Q: What does r2SCAN, calibrated give for cubic F12P2Sn (space group Pa-3)?
A: The isomer shift of ¹¹⁹Sn is 4.81 mm/s.